Calculated properties

- Li₅PuO₆ (No. 12): DFT (r2SCAN) Pu magnetic moment 1.14 μ_B
- Ba₅Mg (No. 123): DFT (r2SCAN) Mg magnetic moment 0.14 μ_B
- Eu6IO12 (R-3): DFT (r2SCAN) Eu magnetic moment 6.05 μ_B
- Ni₂Pd₃Pt₃ (No. 71): DFT (r2SCAN) Ni magnetic moment 1.10 μ_B
- Sr₂GdIrO₆ (No. 14): DFT (r2SCAN) Gd magnetic moment 6.81 μ_B, Ir magnetic moment -0.85 μ_B
- MnCoAs (P-62m): DFT (r2SCAN) Mn magnetic moment 3.67 μ_B, Co magnetic moment 0.73 μ_B
- Ba₇CoV₆O₂₁Cl₄ (No. 63): r2SCAN+U Co magnetic moment 2.62 μ_B
- Ag2FeTeO6 (P21/c): r2SCAN+U Ag magnetic moment 0.24 μ_B
- Cu₆OF₁₁ (No. 1): DFT (r2SCAN) O magnetic moment 0.30 μ_B
- V₂FeRh (No. 123): DFT (r2SCAN) V magnetic moment 1.35 μ_B, Fe magnetic moment -2.40 μ_B
- Hf₂MnCu (No. 123): DFT (r2SCAN) Hf magnetic moment -0.36 μ_B, Mn magnetic moment 3.31 μ_B, Cu magnetic moment -0.04 μ_B
- TiV4Mo3 (P4/mmm): DFT (r2SCAN) Ti magnetic moment 0.52 μ_B, V magnetic moment 0.48 μ_B
- Ba₂GaAmSe₅ (No. 2): r2SCAN+rVV10 Am magnetic moment 5.94 μ_B
- PbBiOsO6 (P-31c): DFT (r2SCAN) Os magnetic moment 0.52 μ_B
- FeNi₁₂Al₃ (No. 123): DFT (r2SCAN) Fe magnetic moment 3.20 μ_B
- BaNbF6 (R-3m): DFT (r2SCAN) Nb magnetic moment 0.48 μ_B
- Y₂Ru₃Ge (No. 166): DFT (r2SCAN) Y magnetic moment -0.12 μ_B, Ru magnetic moment 0.81 μ_B
- Fe₄Co (No. 87): DFT (r2SCAN) Fe magnetic moment 2.82 μ_B, Co magnetic moment 1.92 μ_B
- CmIr₂ (No. 227): DFT (r2SCAN) site-projected magnetic moment of curium 6.87 μ_B, Ir magnetic moment -0.08 μ_B
- V₂Ni₉As (No. 123): DFT (r2SCAN) V magnetic moment 0.58 μ_B, As magnetic moment 0.04 μ_B
- Rb2KCeF6 (P21/c): r2SCAN+U Ce magnetic moment 0.93 μ_B
- AgMn₂Se₄ (No. 10): DFT (r2SCAN) Ag magnetic moment -0.06 μ_B
- Sr₃MgZn₃ (No. 63): DFT (r2SCAN) Mg magnetic moment 0.03 μ_B
- Rb₂CaIrO₆ (No. 225): DFT (r2SCAN) Ir magnetic moment 0.31 μ_B, O magnetic moment 0.05 μ_B